compound	symmetry	functional	remark	Pugh's ratio B/G	longitudinal elastic wave velocity (vl) [km/s]	transverse acoustic velocity [km/s]	mean acoustic wave velocity [km/s]	TD [K]	theoretical minimum κL [W/mK]
SiSe2	P21/c	r2SCAN+rVV10	-	1.86	2.63	1.47	1.64	163	0.34
PaPt₅	F-43m	r²SCAN	metallic, and in good metals electrons carry most of the heat	2.57	4.35	2.20	2.47	284	0.73